SevenNet-0 (machine-learned potential) predicts that AlGa$_3$PN$_3$ (space group Pm) has a cell volume (8 atoms) of 107.9 Å³.
r2SCAN+rVV10 gives ZrTaSe4 (space group P-3m1) a cell volume of 143.0 Å³ and a number of formula units Z of 1.
DFT-r2SCAN predicts that La4MnZn (space group C2/m) has a cell volume (24 atoms) of 726.7 Å³.
DFT-PBEsol predicts that TiTa (space group Pmmn) has a cell volume (Z = 4) of 136.8 Å³.
DFT-r2SCAN gives AlIn$_2$As$_2$Sb (space group Imm2) a cell volume of 344.0 Å³ and a number of atoms in the cell of 12.
HISS predicts that V$_2$InLuO$_8$ (space group I$\bar{4}$m2) has a cell volume (24 atoms) of 294.9 Å³.
PET-OMat-S (machine-learned potential) predicts that Bi$_4$PtPd$_3$La$_4$ (space group P$\bar{4}$3m) has a cell volume (12 atoms) of 338.0 Å³.
PET-OMat-S (machine-learned potential) gives Pt$_2$Cu$_3$Ti$_5$ (space group P3m1) a cell volume (Z = 1) of 152.5 Å³.
DFT-r2SCAN gives AlZnPt$_2$ (space group P4/mmm) a cell volume (4 atoms) of 56.88 Å³.
PET-OMat-S (machine-learned potential) predicts that RhCo (space group P-6m2) has a cell volume (2 atoms) of 25.43 Å³ and a volume per atom of 12.71 Å³.
DFT-r2SCAN gives InPdPtCa (space group F$\bar{4}$3m) a cell volume (16 atoms) of 302.8 Å³.
DFT-r2SCAN predicts that PbHgCu$_2$Se$_2$Te$_2$ (space group Fmm2) has a cell volume (32 atoms) of 905.6 Å³ and a volume per atom of 28.30 Å³.
PET-OMAD-S (machine-learned potential) predicts that AlGa (space group Pm$\bar{3}$m) has a cell volume of 34.16 Å³, a number of formula units Z of 1 and a volume per atom of 17.08 Å³.
r2SCAN+U predicts that VFeEu$_2$O$_6$ (space group P2$_1$/c) has a cell volume of 231.0 Å³ and a number of formula units Z of 2.
DFT-PBEsol predicts that ordered SnS$_{0.5}$Te$_{0.5}$ (space group R$\bar{3}$m) has a cell volume (hexagonal axes, 12 atoms) of 325.3 Å³ and a volume per atom of 27.11 Å³.
DFT-r2SCAN gives Au$_5$Pt (space group Cmmm) a cell volume of 205.3 Å³ and a number of atoms in the cell of 12.
HISS predicts that barium metaplumbate (BaPbO$_3$) (space group R3m) has a cell volume (hexagonal axes, Z = 3) of 228.0 Å³ and a volume per atom of 15.20 Å³.
PET-MAD-S 1.6 (machine-learned potential) predicts that Sc4HfRu (space group P4/mmm) has a cell volume (6 atoms) of 130.7 Å³ and a volume per atom of 21.79 Å³.
HSE06+D3 predicts that CrP$_2$N$_5$ (space group P2$_1$/c) has a cell volume of 359.0 Å³, a number of formula units Z of 4 and a volume per atom of 11.22 Å³.
rMS-RPBEl predicts that KAgC2 (space group P4/mmm) has a cell volume of 106.1 Å³ and a number of atoms in the cell of 4.
DFT-r2SCAN gives K2NiF4-type NiLa$_2$O$_4$ a cell volume (Z = 2) of 187.7 Å³.
WC predicts that InAgZr$_2$ (space group P4/mmm) has a cell volume of 80.67 Å³ and a number of atoms in the cell of 4.
revPBE+D3 gives AgGdGe (space group P$\bar{6}$2m) a cell volume of 181.3 Å³ and a number of formula units Z of 3.
DFT-r2SCAN gives LaK$_2$SbTe$_3$S (space group Pm) a cell volume of 285.6 Å³ and a number of formula units Z of 1.
PET-OMat-S (machine-learned potential) gives ZnPt$_2$Rh (space group I$\bar{4}$m2) a cell volume of 118.5 Å³, a number of atoms in the cell of 8 and a volume per atom of 14.81 Å³.
DFT-HSE06 predicts that MoSr$_3$O$_6$ (space group C2/m) has a cell volume (20 atoms) of 295.9 Å³ and a volume per atom of 14.80 Å³.
DFT-r2SCAN predicts that SnTi$_4$Sb (space group I4mm) has a cell volume (Z = 2) of 228.5 Å³.
DFT-r2SCAN predicts that Sn$_3$Se$_3$S (space group P2$_1$/m) has a cell volume (14 atoms) of 381.4 Å³.
PBEsol+D3(BJ) predicts that SnCdAg$_2$Te$_4$ (space group I$\bar{4}$2m) has a cell volume of 505.8 Å³ and a number of formula units Z of 2.
r2SCAN+rVV10 gives copper(I) tetrabromoaluminate (CuAlBr$_4$) (space group Pna2$_1$) a cell volume of 670.1 Å³, a number of atoms in the cell of 24 and a volume per atom of 27.92 Å³.
PET-OMAD-S (machine-learned potential) predicts that chlorargyrite (silver chloride) has a cell volume of 161.5 Å³ and a number of atoms in the cell of 8.
DFT-PBE predicts that Ca3CrN3H (space group P63/m) has a cell volume (Z = 2) of 229.1 Å³.